First-principles data

Formula  Symmetry  Theory  Result
LiZr2Zn3  R-3m, rhombohedral  r²SCAN  unit cell volume (hexagonal axes) 301.7 Å³; number of atoms in the cell 18; volume per atom 16.76 Å³
CsRb8AuO  Cmcm, orthorhombic  r²SCAN  unit cell volume 3058 Å³; number of formula units Z 4
KSiBO4  I-4  r²SCAN  unit cell volume 171.9 Å³; number of atoms in the cell 14
hexagonal perovskite rubidium nickel trichloride  -  r²SCAN  unit cell volume 249.2 Å³; number of atoms in the cell 10
NaSc3(H2PO3)6(HPO3)2  P-1, triclinic  r²SCAN  unit cell volume (Z = 1) 575.0 Å³
CdP8Te  P2, monoclinic  r²SCAN  unit cell volume (50 atoms) 1236 Å³
PbMn3(PO4)3  Imma  r2SCAN+U  unit cell volume 957.6 Å³; number of atoms in the cell 76
RbCsHg2As2  P-3m1, trigonal  PBEsol  unit cell volume 196.9 Å³; number of formula units Z 1
Ge9Si  R3m, rhombohedral  Tersoff (force field)  unit cell volume (hexagonal axes) 670.4 Å³; number of formula units Z 3
Ba2NiSbO6  Fm-3m  SCAN  unit cell volume 513.1 Å³; number of formula units Z 4
TiSnS4  I-4, tetragonal  r²SCAN  unit cell volume (12 atoms) 324.4 Å³
YRu  Pm-3m  HSEsol+SOC  unit cell volume 37.61 Å³; number of formula units Z 1